Computed values

| formula | symmetry | system | method | remark | net magnetization [μB per atom] |
|---|---|---|---|---|---|
| Sc<sub>2</sub>BaSe<sub>4</sub> | Pnma | - | HSEsol | - | 0.0 |
| Al<sub>7</sub>Li<sub>2</sub>O<sub>2</sub>N<sub>6</sub>F | I-4m2 | - | r2SCAN meta-GGA | - | 0.0 |
| CuTi<sub>27</sub>P<sub>16</sub> | Cm | - | r2SCAN meta-GGA | - | 0.0 |
| CdZn2TeBr4 | I-4m2 | - | r2SCAN meta-GGA | - | 0.0 |
| calcia | - | - | r2SCAN+rVV10 | - | 0.0 |
| C<sub>13</sub>H<sub>14</sub>CuN<sub>2</sub>O<sub>6</sub> | P-1 | - | r2SCAN+rVV10 | - | 0.0 |
| RhFe<sub>7</sub> | Im-3m | - | r2SCAN meta-GGA | - | 2.5 |
| BiCuOTe | P4/nmm | - | r2SCAN+rVV10 | - | 0.0 |
| Cu3CrSe4 | P-43m | - | r2SCAN meta-GGA | - | 0.1 |
| CuPt<sub>2</sub>Cs<sub>3</sub> | R-3c | - | GGA-PBEsol | - | 0.0 |
| PdCu<sub>2</sub>AgF<sub>8</sub> | C2/m | - | r2SCAN meta-GGA | - | 0.1 |
| Cu<sub>4</sub>AgCo<sub>3</sub> | Cm | sheared by +3.38% between the [100] and [010] axes | HSE06 hybrid DFT | doubtful: the cells may be in different spin or electronic states, so their differences needn't come from the stated change | 0.7 |
| ordered Hg<sub>0.5</sub>Zn<sub>0.5</sub>S | R3m | - | HSE06 hybrid DFT | - | 0.0 |
| VSc<sub>2</sub>CoN<sub>4</sub> | Cmcm | - | r2SCAN meta-GGA | - | 0.1 |
| Co<sub>2</sub>FeScSb<sub>2</sub> | Pmn2<sub>1</sub> | - | r2SCAN meta-GGA | - | 0.5 |
| Al<sub>2</sub>N | P3 | - | r2SCAN meta-GGA | - | 0.0 |